DFT results

formula, space group, functional, result
MgCs2SiTe4, "I-42m, No. 121", LDA, unit cell volume (Z = 2) 565.6 Å³
Ni5PdTe6Se2, "R3m, No. 160", r²SCAN, unit cell volume (hexagonal axes) 889.0 Å³; number of atoms in the cell 42; volume per atom 21.17 Å³
SnCd2GeO6, "R3, No. 146", PBE, unit cell volume (hexagonal axes) 381.9 Å³; number of atoms in the cell 30
ZnSr2AsSb, "Cmc21, No. 36", WC, unit cell volume (Z = 4) 583.5 Å³; volume per atom 29.17 Å³
AgScMg2, "F-43m, No. 216", AM05+SOC, unit cell volume 315.7 Å³; number of atoms in the cell 16; volume per atom 19.73 Å³
Ga2CuRh4Y, "P4/mmm, No. 123", r2SCAN+SOC, unit cell volume 117.6 Å³; number of formula units Z 1; volume per atom 14.70 Å³
LaSrNaBr6, "P3, No. 143", r2SCAN+rVV10, unit cell volume 258.5 Å³; number of formula units Z 1
Au2Cs2I5Br, "Fmm2, No. 42", SevenNet-l3i5 (machine-learned potential), unit cell volume 1719 Å³; number of formula units Z 4
Cs2AgF4, Cmce, MS2, unit cell volume 601.2 Å³; number of atoms in the cell 28; volume per atom 21.47 Å³
iron disilicide, "P4/mmm, No. 123", rVV10, unit cell volume 38.14 Å³; number of atoms in the cell 3
Hg4SeSTe2, "Pm, No. 6", Stillinger-Weber (force field), unit cell volume 239.4 Å³; number of atoms in the cell 8
Al2In2BAs4P, "Cm, No. 8", HSE06, unit cell volume (Z = 2) 442.4 Å³